DFT results

We ran DFT-r2SCAN on Si: silicon with 1 B added and 2 Si removed, structure c6f3a9 and found that its energy referenced to the starting point is -3.45 eV.